Al2AsSb [R3m] was studied in PET-OMAD-S (machine-learned potential), where its cell volume (hexagonal axes) equals 311.2 Å³ and its number of formula units Z equals 3. Within r2SCAN meta-GGA, InZn2Pd3 [P4/mmm] is found to have a unit cell volume (Z = 1) of 90.54 Å³ and a volume per atom of 15.09 Å³. Within PET-MAD-S 1.6 (machine-learned potential), CaAl4 [I4/mmm] is found to have a unit-cell volume of 210.3 Å³ and a number of atoms in the cell of 10. C2H15MgNO11S [P-1] was studied in r2SCAN+rVV10, where its volume of the unit cell equals 506.5 Å³ and its number of formula units Z equals 2. Within r2SCAN+rVV10, wurtzite ZnTe is found to have a cell volume of 112.9 Å³, a number of formula units Z of 2 and a volume per atom of 28.23 Å³. Within DFT-LDA, C15 Fe2Gd [Fd-3m] is found to have a conventional cell volume of 343.9 Å³, a number of formula units Z of 8 and a volume per atom of 14.33 Å³. Within HSE06 hybrid DFT, AgLiCdSiS4 [I-4] is found to have a unit cell volume of 343.3 Å³ and a number of atoms in the cell of 16. Mo3Nb [Immm] was studied in HSE06 hybrid DFT, where its unit cell volume equals 127.4 Å³ and its number of formula units Z equals 2. Bi2Cs3Br9 [P-3m1] was studied in DFT (PBE), where its unit-cell volume (Z = 1) equals 590.5 Å³. Sn3Ta2Ti4C4 [R3m] was studied in r2SCAN meta-GGA, where its unit cell volume (hexagonal axes) equals 563.9 Å³ and its number of formula units Z equals 3. Within DFT (PBE), D022 Al3Ta is found to have a unit cell volume of 127.6 Å³, a number of atoms in the cell of 8 and a volume per atom of 15.94 Å³. Within DFT (PBEsol), CuBa2Ge2O7 [P-421m] is found to have a unit cell volume (24 atoms) of 387.4 Å³ and a volume per atom of 16.14 Å³. Y4PSe2 [R-3m] was studied in r2SCAN+rVV10, where its conventional cell volume (hexagonal axes) equals 531.1 Å³, its number of formula units Z equals 3 and its volume per atom equals 25.29 Å³. SnCdPAs [I212121] was studied in HSE06 hybrid DFT, where its volume of the unit cell (16 atoms) equals 429.7 Å³. Within DFT (PBEsol), Al2CuTi [R-3m] is found to have a cell volume (hexagonal axes) of 358.7 Å³, a number of formula units Z of 6 and a volume per atom of 14.94 Å³. Within DFT (PBEsol), CdMgTe2 [I-42d] is found to have a unit cell volume (16 atoms) of 541.3 Å³. Within SevenNet-0 (machine-learned potential), Li4Ag3NaS4 [P-43m] is found to have a cell volume V of 225.5 Å³ and a number of formula units Z of 1. wurtzite-derived Zn2PN3 was studied in DFT-LDA, where its unit cell volume (Z = 4) equals 242.5 Å³. Ti2CaBaO6 [P4/mmm] was studied in r2SCAN meta-GGA, where its unit cell volume equals 120.8 Å³ and its number of atoms in the cell equals 10. Co3Sc2Si [P63/mmc] was studied in r2SCAN meta-GGA, where its unit cell volume equals 165.7 Å³ and its number of atoms in the cell equals 12. Within r2SCAN meta-GGA, TiYbLaN3 [C2/c] is found to have a unit cell volume (Z = 8) of 734.4 Å³. hcp Re [P63/mmc] was studied in r2SCAN meta-GGA, where its volume of the conventional unit cell equals 29.40 Å³ and its number of atoms in the cell equals 2. Within r2SCAN+rVV10, Hg3Tl2Te4 [C2/c] is found to have a cell volume V (36 atoms) of 1159 Å³ and a volume per atom of 32.19 Å³. Si2GeN4 [P21/m] was studied in DFT-LDA, where its unit cell volume (14 atoms) equals 153.4 Å³.